Simulation summary

r2SCAN+rVV10 predicts that the 121Sb Mössbauer spectrum of LaZrSb2 [R-3m] has a Sb isomer shift relative to InSb of 1.28 mm/s, a signed quadrupole coupling constant (QCC) of Sb of 0.48 mm/s, an electric field gradient V_zz at Sb of -1.09 ×10²¹ V/m² and a (V_xx − V_yy)/V_zz at the Sb site of 0.00.
DFT (r2SCAN) gives the 121Sb Mössbauer spectrum of Rh₇Sb [Fm3̄m] a Sb isomer shift relative to InSb of 2.27 mm/s and a signed quadrupole coupling constant (QCC) of Sb of 0.00 mm/s.
r2SCAN+rVV10 gives the 121Sb Mössbauer spectrum of RbSrSbS₄ [P2₁/m] a Sb isomer shift relative to InSb of 3.01 mm/s, a signed quadrupole coupling constant (QCC) of Sb of 1.06 mm/s, an electric field gradient V_zz at Sb of -2.41 ×10²¹ V/m² and a (V_xx − V_yy)/V_zz at the Sb site of 0.38.
DFT (r2SCAN) predicts that the 121Sb Mössbauer spectrum of CoMo₂Sb₂O₁₀ [C2/c] has a Sb isomer shift relative to InSb of -4.09 mm/s, a signed quadrupole coupling constant (QCC) of Sb of 17.18 mm/s, an electric field gradient V_zz at Sb of -39.2 ×10²¹ V/m² and a (V_xx − V_yy)/V_zz at the Sb site of 0.17.
r2SCAN+rVV10 gives the 121Sb Mössbauer spectrum of Bi₄SbS₇ [Cm] a Sb isomer shift relative to InSb of -7.38 mm/s, a signed quadrupole coupling constant (QCC) of Sb of -3.53 mm/s, an electric field gradient V_zz at Sb of 8.04 ×10²¹ V/m² and a (V_xx − V_yy)/V_zz at the Sb site of 0.50.
DFT (r2SCAN) predicts that the 121Sb Mössbauer spectrum of BaNi₂SnSb [P4/nmm] has a Sb isomer shift relative to InSb of 1.41 mm/s, a signed quadrupole coupling constant (QCC) of Sb of -2.20 mm/s, an electric field gradient V_zz at Sb of 5.01 ×10²¹ V/m² and a (V_xx − V_yy)/V_zz at the Sb site of 0.00.
r2SCAN+rVV10 gives the 121Sb Mössbauer spectrum of La4SnSbO [Cmcm] a Sb isomer shift relative to InSb of 1.40 mm/s, a signed quadrupole coupling constant (QCC) of Sb of 2.14 mm/s, an electric field gradient V_zz at Sb of -4.89 ×10²¹ V/m² and a (V_xx − V_yy)/V_zz at the Sb site of 0.49.
r2SCAN+rVV10 gives the 121Sb Mössbauer spectrum of Ba₆BiSb₂As [P2₁/c] a Sb isomer shift relative to InSb of 0.85 mm/s, a signed quadrupole coupling constant (QCC) of Sb of 3.00 mm/s, an electric field gradient V_zz at Sb of -6.83 ×10²¹ V/m² and a (V_xx − V_yy)/V_zz at the Sb site of 0.61.
r2SCAN+rVV10 gives the 121Sb Mössbauer spectrum of Cs₄MnSb₂Br₁₂ [R3̄m] a Sb isomer shift relative to InSb of -8.70 mm/s, a signed quadrupole coupling constant (QCC) of Sb of 2.49 mm/s, an electric field gradient V_zz at Sb of -5.68 ×10²¹ V/m² and a (V_xx − V_yy)/V_zz at the Sb site of 0.02.
DFT (r2SCAN) gives the 121Sb Mössbauer spectrum of Ra₂AmSbO₆ [R3̄m] a Sb isomer shift relative to InSb of 7.71 mm/s, a signed quadrupole coupling constant (QCC) of Sb of 0.14 mm/s, an electric field gradient V_zz at Sb of -0.32 ×10²¹ V/m² and a (V_xx − V_yy)/V_zz at the Sb site of 0.00.